DFT results

compound  space group  experimental value  theory  formation energy from the elements [eV atom⁻¹]
Sc2HfZnN  #123  -  DFT (r2SCAN)  -1.0
V2O5  Pnma  V2O5 (Pmmn): formation enthalpy -373 kcal/mol (298 K)  r2SCAN+rVV10  -2.5
Fe2(TeO3)3  #62  -  r2SCAN+U  -1.3
MgRh3B  #221  -  mBEEF  -0.5
RbNaTeCl6  #149  -  DFT (PBEsol)  -1.3
V2Fe2C  #129  -  DFT (r2SCAN)  -0.3
Ti2TaMo  #216  -  DFT (r2SCAN)  0.0
Cs3Be2Cl8  #166  -  r2SCAN+rVV10  -1.9
Ca3BiCuTi3O12  P1  -  DFT (r2SCAN)  -2.8
FeNi2Rh3  #65  -  DFT (r2SCAN)  0.0
NiIrBi6  C2/m  -  r2SCAN+rVV10  0.0
Pu3IBr7  #8  -  r2SCAN+rVV10  -1.8